With r2SCAN, we obtain for the Cr-Co-Ga compound Cr3Co2Ga2 in R3m, No. 160 a unit cell volume (hexagonal axes) of 261.4 Å³ and a number of formula units Z of 3.